Calculations on MgCdSi2P4 (space group I-4) (+1.2% biaxial strain in the (001) plane) with HSE yield an out-of-plane strain normal to (001) of -1.583 %.

Calculations on Mg2CdHgTe4 (space group I-4) (+3% biaxial strain in the (001) plane) with HSE yield an out-of-plane strain normal to (001) of -3.992 %.

Calculations on FeNi4Zn3 (space group P4/mmm) (-1% biaxial strain in the (001) plane) with GGA-PBEsol yield an out-of-plane strain normal to (001) of 1.445 %.

Calculations on tetragonal NbMo<sub>8</sub> (space group I4/mmm) (+0.5% biaxial strain in the (001) plane) with r²SCAN yield an out-of-plane strain normal to (001) of -0.325 %.